Simulation summary

trigonal Cs₂MoI₃Br₃ (P3̄m1), (0001) biaxial strain, ε∥ = +2%, ε⊥ = 0
functional: HSEsol
net spin moment: 0.22 μB per atom

tetragonal Sc₅HfLi₄ (P4/mmm)
functional: r²SCAN
density of states within about 0.2 eV of the Fermi energy: 1.353 states/eV per atom
G_Hill: 15.47 GPa
Young's modulus (Voigt–Reuss–Hill average): 40.82 GPa
single-crystal elastic constant C11: 65.43 GPa
single-crystal elastic constant C12: 30.22 GPa
single-crystal elastic constant C13: 33.41 GPa

trigonal RbFe(SO₄)₂ (P3̄)
functional: r2SCAN+U
remark: without LO-TO splitting
highest-frequency Γ mode without LO–TO splitting: 1273 cm^-1

tetragonal ordered Mg₀.₅Zn₀.₅SiAs₂ (I4̄)
functional: r²SCAN
in-plane (ab) electron effective mass: 0.31 m₀
electron effective mass along [001]: 0.63 m₀

monoclinic ordered Ge₂.₅Si₁.₅C₃ (Cm), arsenic on the silicon site (AsSi) (site 3 of 3), 1 in every 9 substituted
functional: PBEsol
density of states within about 0.4 eV of the Fermi energy: 0.146 states/eV per atom

hexagonal SmPd₂Ga₃ (P6/mmm)
functional: r²SCAN
B0: 122 GPa

tetragonal HfTi₂Pd (P4mm)
functional: r²SCAN
remark: metallic, and in good metals electrons carry most of the heat
bulk-to-shear modulus ratio: 2.34
longitudinal speed of sound: 4.85 km s⁻¹
transverse sound velocity: 2.53 km s⁻¹
mean sound speed: 2.83 km s⁻¹
TD: 325 K
minimum lattice contribution to the thermal conductivity: 0.82 W m-1 K-1

alpha-SrSiO₃, vacancy on the strontium sublattice (VSr), Wyckoff position 4c at (0.25, 0.25, 0)
functional: r2SCAN with HSE06 band edges
remark: further charges may be stable
full width at half maximum of the emission band at 300 K for electron capture at charge -1: 0.81 eV

alpha-Li₅AlO₄, magnesium on the lithium site (MgLi), 8c site (0.17, 0.62, 0.61), most favorable growth conditions for this defect
functional: r2SCAN with HSE06 band edges
formation energy with the Fermi level at midgap: -0.27 eV

orthorhombic PbCuCo₂F₈ (Cmmm)
functional: r2SCAN+U
avg. Bader vol. (Pb): 20.9 Å3
avg. Bader vol. (Cu): 9.2 Å3
avg. Bader vol. (Co): 9.9 Å3
avg. Bader vol. (F): 14.2 Å3

CaAl12O19 (P63mc)
functional: r²SCAN
remark: signs depend on the cell's orientation
Pockels coefficient r33: 0.76 pm/V
Pockels coefficient r51: -0.62 pm/V
Pockels coefficient r13: -0.11 pm/V

cubic Y₄Rh₇Sb₆ (Im3̄m)
functional: r²SCAN
elastic constant C11: 198 GPa
elastic constant C12: 96.9 GPa
elastic constant C44: 66.7 GPa